First-principles data

r2SCAN meta-GGA gives cubic IrRh₅S₈ (F4̄3m) a calculated energy gap of 0.00 eV. r²SCAN+U predicts that monoclinic Mn₃O₁₄P₄Sr (P2₁/c) (for T = 600 K) has an ω at 50% κph accumulation (100 nm grains) of 60 cm-1 and an ω at 90% κph accumulation (100 nm grains) of 210 cm-1. HSE06 with spin–orbit coupling predicts that holes in BaNbF7 (P21/m) (remark: The holes are so heavy that they may hop rather than move in bands, which the calculation assumes) has a maximum S²σ/τ at room temperature of 9.0 ×10¹⁰ W/(m K² s), a maximum S²σ/τ at 600 K of 11 ×10¹⁰ W/(m K² s) and a maximum S²σ/τ at 900 K of 10 ×10¹⁰ W/(m K² s). r2SCAN meta-GGA predicts that the (110) tetragonal MgRh₅Zn₄ surface (P4/mmm) (slab thickness = 8.5 Å) (remark: doubtful) has a density of electronic states g(E) within roughly 0.2 eV on either side of the Fermi level of 0.684 states/eV per atom. PET-MAD-S 1.6 (machine-learned potential) predicts that orthorhombic Cd₂HgSSe₂ (Cmc2₁) (remark: without LO-TO splitting) has a maximum zone-center phonon frequency (no LO-TO splitting) of 265 cm-1. r²SCAN+rVV10 gives CaAg(010)/Ru(0001) a work of separation of 2.49 J m⁻², a shortest interatomic distance across the interface of 2.82 Å and a contact potential difference Φ(film) − Φ(substrate) of -2.41 eV. HSE06+D3(BJ) predicts that Sb substituting for Mo (site 3 of 4) in TaMo4Se10 (P1) (1 in 8) has a density of electronic states g(E) within roughly 0.4 eV on either side of the Fermi level of 0.142 states/eV per atom. r²SCAN+rVV10 predicts that tetragonal AtFSr (P4/nmm) has a calculated direct band gap of 3.90 eV, a bandgap calculated with spin–orbit coupling (SOC) of 3.04 eV and a calculated minimum direct band gap with spin-orbit coupling of 3.04 eV. r²SCAN with spin–orbit coupling predicts that free carriers (electrons) in trigonal Hf₂SSe₃ (P3̄m1) (remark: The undoped crystal's own electrons and holes change the coefficient by 10 μV/K or more up to 10¹⁸ per cm³ at 600 K and up to 10¹⁹ at 900 K, and the second set's often at heavier doping and lower temperature too. Those values hang on the gap, and on giving electrons and holes the same relaxation time. r2SCAN usually makes a gap too narrow. HSE06 gives these bands a gap of 1.05 eV) has a peak τ-scaled power factor σS²/τ at room temperature under the constraint abs(S) ≥ 100 μV K⁻¹ of 11 ×10¹⁰ W/(m K² s). HSE06 hybrid DFT gives Rb3WO3F3 (R3) (+4.5% shear strain between [1-100] and [11-20]) a calculated minimum direct band gap of 6.160 eV. r²SCAN+rVV10 gives Pb(PF6)F (P-1) an electron effective mass of 1.30 mₑ. DFT-LDA gives cubic CHf₃Zr (Pm3̄m) an average volume per atom of 18.0 Å3/atom. SG4 predicts that BaAuH3 (R3m) has a calculated minimum direct band gap of 2.324 eV. r²SCAN+rVV10 predicts that CuAlTe2 (I-42d) has a shortest Cu–Te bond length of 2.57 Å and a shortest Al–Te bond length of 2.63 Å. r2SCAN meta-GGA gives hexagonal Au₃Mg₆Sr₂ (P6̄2m) a ρλ product along the least favorable axis of 19.2 ×10⁻¹⁶ Ω m². r²SCAN+rVV10 predicts that monoclinic Ga₂MgSe₆Te (C2/c) has a hull distance of 79 meV atom⁻¹, a cohesive energy of 3.24 eV atom⁻¹, a mass density of 5.11 g/cm3 and an E_form (SOC) of -0.575 eV atom⁻¹. r²SCAN+D3(BJ) gives PdGeSe4 (P2/m) a density of electronic states g(E) within roughly 0.2 eV on either side of the Fermi level of 0.122 states/eV per atom. r²SCAN+rVV10 predicts that Mo2SnS2Se4 (P3m1) has a mass density of 5.809 g/cm3, a nearest-neighbor distance averaged over all atoms of 2.549 Å, a unit cell dimension a of 3.401 Å, a unit cell dimension c of 19.71 Å and an average distance from the Sn site to its 6 nearest neighbors of 2.549 Å. r2SCAN meta-GGA predicts that rhombohedral Ca₇O₂₇Ta₈ (R3m) has a net spin moment of 0.00 μ_B/atom. r²SCAN+rVV10 predicts that monoclinic C₂₀H₁₅BrO₃S (P2₁) has a formation energy of -0.10 eV atom⁻¹. DFT-LDA gives tetragonal Sc₂Y (I4/mmm) an average volume per atom of 24.6 Å3/atom. r²SCAN+rVV10 gives amorphous Ti67Zr20Ta13 oxide (remark: a learned potential made the glass; this method failed its lab check; its conductivities tend to be low) an AF thermal conductivity at 100 K of 0.463 W/m-K, an AF thermal conductivity at 150 K of 0.681 W/m-K, an AF thermal conductivity at 200 K of 0.842 W/m-K, an AF thermal conductivity at 250 K of 0.958 W/m-K, an AF thermal conductivity at 400 K of 1.15 W/m-K and an AF thermal conductivity at 500 K of 1.21 W/m-K. r²SCAN+D3(BJ) gives a sheet of InAlCl6 (C2) (2 layers) a surface electron affinity of 3.76 eV. r²SCAN+U+rVV10 gives monoclinic Br₈Ga₂V (C2/m) an elastic modulus c44 of 5.6 GPa, an elastic modulus c55 of 8.3 GPa, an elastic modulus c66 of 7.2 GPa, an elastic modulus c15 of -2.8 GPa, an elastic modulus c25 of 0.6 GPa and an elastic modulus c35 of 1.0 GPa. r2SCAN meta-GGA predicts that ScAu2Sn (Fm-3m) has a 3d orbital population per Sc atom (occupied states) of 1.9, a scandium 3d band centre (filled states only, Fermi level at zero) of -2.74 eV, a 5d orbital population per Au atom (occupied states) of 9.6, a gold 5d band centre (filled states only, Fermi level at zero) of -5.29 eV, a 5s orbital population per Sn atom (occupied states) of 1.6 and a tin 5s band centre (filled states only, Fermi level at zero) of -7.90 eV. HSE06 hybrid DFT gives tetragonal Cs₂I₅Tl (I4mm) a calculated energy gap of 1.15 eV. HSE06 hybrid DFT predicts that MgPd5Al4 (P4/mmm) (remark: doubtful: it includes the strain energy of another functional's geometry) has a formation energy of -1.03 eV atom⁻¹. HSE06 hybrid DFT gives rhombohedral Ba₄Fe₃NiO₁₂ (R3̄m) a calculated Eg (one spin channel) of 2.49 eV. r²SCAN with spin–orbit coupling gives trigonal AuLaMgP₂ (P3m1) a spin-splitting energy ΔE (VB) of 27 meV, a k-linear spin-splitting coefficient of the valence band of 0.63 eV Å, a magnitude of the conduction-band spin splitting of 4 meV and a spin-splitting coefficient α for conduction electrons of 0.21 eV Å. r2SCAN meta-GGA predicts that orthorhombic AsRhTi (Pnma) has a formation energy of -0.96 eV atom⁻¹. r2SCAN meta-GGA predicts that hexagonal AgGd₃In₃NiPd (P6̄) has a Drude plasma energy ħΩ_p of 3.39 eV, a vF,rms of 3.74 ×10⁵ m/s, a figure of merit ρ0λ of 18.4 ×10⁻¹⁶ Ω m², a minimum plasma frequency of 2.73 eV, a maximum plasma frequency of 4.42 eV and a resistivity × MFP along the best axis of 10.8 ×10⁻¹⁶ Ω m². r2SCAN meta-GGA gives HfIr4Sn6 (I-42m) a L* of 70, a redness (a*) of 0.00, a CIELAB b* of -8 and a C*ab of 8.